Computed values

Q: What does r²SCAN give for the (001) face of tetragonal KMgP (#129) (terminated by K over P)?
A: The surface energy is 0.18 J/m².